FrCrSe<sub>2</sub> (R-3m, No. 166) | MS2 | directional harmonic mean hole mass ⟨1/m<sub>h</sub>*⟩⁻¹ 0.528 m_0 | largest local spin magnetic moment μ<sub>spin</sub> 3.041 Bohr magnetons
corundum-type indium sesquioxide (R-3c, No. 167), +1.5% shear strain between [0001] and [1-100] | r2SCAN (remark: doubtful) | directional harmonic mean hole mass ⟨1/m<sub>h</sub>*⟩⁻¹ 1.621 m_0
CaMg2P2 (P-3m1) | MVS | directional harmonic mean hole mass ⟨1/m<sub>h</sub>*⟩⁻¹ 0.398 m_0
LaYCu2O4 (P-3m1) | GAM (remark: doubtful) | directional harmonic mean hole mass ⟨1/m<sub>h</sub>*⟩⁻¹ 3.009 m_0
SiI3At (Pmn21), at 6 GPa | r2SCAN+D3(BJ) | directional harmonic mean hole mass ⟨1/m<sub>h</sub>*⟩⁻¹ 0.619 m_0
AuAgF<sub>6</sub> (P312, No. 149) | r2SCAN (remark: doubtful) | directional harmonic mean hole mass ⟨1/m<sub>h</sub>*⟩⁻¹ 1.272 m_0
BaMgBiBr (R-3m, No. 166) | LDA | directional harmonic mean hole mass ⟨1/m<sub>h</sub>*⟩⁻¹ 0.288 m_0
Sr<sub>2</sub>BiInS<sub>5</sub> (Cmc2<sub>1</sub>, No. 36) | AM05 | directional harmonic mean hole mass ⟨1/m<sub>h</sub>*⟩⁻¹ 0.691 m_0
MnPd2O6 (P-31m), sheet, 1 layer | rVV10 | directional harmonic mean hole mass ⟨1/m<sub>h</sub>*⟩⁻¹ 6.185 m_0 | largest local spin magnetic moment μ<sub>spin</sub> 2.543 Bohr magnetons
Ga<sub>7</sub>AlS<sub>8</sub> (P3m1, No. 156), +1% biaxial strain in the (0001) plane | rVV10 | directional harmonic mean hole mass ⟨1/m<sub>h</sub>*⟩⁻¹ 0.373 m_0 | strain energy E<sub>s</sub> 1.757 meV atom⁻¹ | mean in-plane stress σ<sub>∥</sub> (positive = tensile) 1.237 GPa
Cd5HgSSe5 (P3m1) | GLLB-SC | directional harmonic mean hole mass ⟨1/m<sub>h</sub>*⟩⁻¹ 0.226 m_0
Cu<sub>2</sub>GaAlS<sub>4</sub> (I-4, No. 82) | PBEsol | directional harmonic mean hole mass ⟨1/m<sub>h</sub>*⟩⁻¹ 0.501 m_0
Ag<sub>2</sub>AlBiO<sub>4</sub> (P2/m, No. 10) | optB86b-vdW (remark: doubtful) | directional harmonic mean hole mass ⟨1/m<sub>h</sub>*⟩⁻¹ 0.848 m_0
ZnIn<sub>4</sub>P<sub>4</sub>S (R3m, No. 160) | r2SCAN | directional harmonic mean hole mass ⟨1/m<sub>h</sub>*⟩⁻¹ 0.227 m_0
Mg8TiSi3S16 (Pm) | r2SCAN | directional harmonic mean hole mass ⟨1/m<sub>h</sub>*⟩⁻¹ 0.956 m_0
KYSSe (R3m, No. 160) | r2SCAN | directional harmonic mean hole mass ⟨1/m<sub>h</sub>*⟩⁻¹ 0.556 m_0
Li3SbO4 (I4/mmm), on the lattice of Li3UO4 | PBEsol (remark: doubtful) | directional harmonic mean hole mass ⟨1/m<sub>h</sub>*⟩⁻¹ 1.899 m_0
C6H18Si2Te (C2/c) | SG4 | directional harmonic mean hole mass ⟨1/m<sub>h</sub>*⟩⁻¹ 3.406 m_0
WMoS<sub>3</sub>Se, 2D sheet | mTASK | directional harmonic mean hole mass ⟨1/m<sub>h</sub>*⟩⁻¹ 0.438 m_0
GaAl<sub>4</sub>N<sub>5</sub> (I-4, No. 82) | PBEsol | directional harmonic mean hole mass ⟨1/m<sub>h</sub>*⟩⁻¹ 0.613 m_0 | Voigt–Reuss–Hill shear modulus 115.7 GPa | Hill-averaged Young's modulus 290.6 GPa | single-crystal elastic constant C11 321.9 GPa | single-crystal elastic constant C12 116.4 GPa
MgZnO2 (R3m), +2% biaxial strain in the (0001) plane | WC (remark: doubtful) | directional harmonic mean hole mass ⟨1/m<sub>h</sub>*⟩⁻¹ 0.671 m_0
KRbAg<sub>2</sub>O<sub>4</sub> (Amm2, No. 38) | r2SCAN (remark: doubtful) | directional harmonic mean hole mass ⟨1/m<sub>h</sub>*⟩⁻¹ 4.043 m_0
scandium oxide fluoride (ScOF) (Pmmn, No. 59) | MVS (remark: doubtful) | directional harmonic mean hole mass ⟨1/m<sub>h</sub>*⟩⁻¹ 1.433 m_0
SbCl5 (P63/mmc), at 1.5 GPa | TASK (remark: doubtful) | directional harmonic mean hole mass ⟨1/m<sub>h</sub>*⟩⁻¹ 3.817 m_0